Calculated properties

Formula	Space group	Theory	Conduction-band effective mass [mₑ]
Tl(IO3)3 (thallic iodate)	R-3, no. 148	r2SCAN+rVV10	1.50